Calculated properties

antimony selenoiodide (SbSeI) (P6$_3$mc, #186) by HSE06+D3(BJ) -> conventional cell volume 183.8 Å³, number of atoms in the cell 6